{"formula": "monoclinic B2NAs", "sg": "C2/m", "xc": "PBEsol", "volume of the unit cell [Å³]": 172.2, "number of formula units Z": 4}
{"formula": "orthorhombic Zr2CuP", "sg": "Amm2", "xc": "r²SCAN+rVV10", "unit cell volume [Å³]": 135.7, "number of formula units Z": 2}
{"formula": "monoclinic Ag5NiSn2", "sg": "Pm", "xc": "PBEsol", "unit cell volume [Å³]": 137.2, "number of atoms in the cell": 8, "volume per atom [Å³]": 17.15}
{"formula": "trigonal LuMoO4(IO3)", "sg": "P3", "xc": "r²SCAN+D4", "volume of the unit cell (Z = 1) [Å³]": 152.5}